tetragonal Mn5Ga2Si [I4/mmm] by phonons alone in PBEsol, with the spins held in order, at 300 K -> phonon-limited mean free path of electrons at 300 K 8.5 nm, phonon-limited resistivity at 300 K 25.04 μΩ cm